First-principles data

crystal	space group	system	functional	polarization contrast in reflectance at 555 nm [points]
hexagonal Li3BaHg2	P6/mmm, no. 191	wavelength: 555, thickness: 10	PBEsol	19